First-principles data

1. ZnO, hydrogen-sulfur pair (H<sub>i</sub>–S<sub>O</sub>): HSE06 E<sub>b</sub> (Fermi energy at mid-gap, positive means attraction) 0.10 eV, E<sub>b</sub> (Fermi energy at the conduction band edge, positive means attraction) 0.10 eV, E<sub>b</sub> (neutral pair from neutral constituents, positive means attraction) 0.10 eV
2. YAg<sub>3</sub>Zn<sub>2</sub> in P6<sub>3</sub>/mmc: r2SCAN V<sub>zz</sub>(Y) -3.02 ×10²¹ V/m², asymmetry parameter of the electric field gradient at Y 0.00, V<sub>zz</sub>(Zn) 3.94 ×10²¹ V/m², asymmetry parameter of the electric field gradient at Zn 0.00, abs(C<sub>Q</sub>) for Zn 11.6 MHz, highest zero-field quadrupole resonance frequency of the Zn nuclei 3.49 MHz
3. CaLa(O2)2F in Pnma: HSE06 theoretical minimum direct energy gap 5.08 eV
4. TaWRu<sub>4</sub>Ag<sub>2</sub> in C2/m: PBEsol lowest optical-branch frequency at the BZ center (negative for an imaginary mode) -44.18 cm-1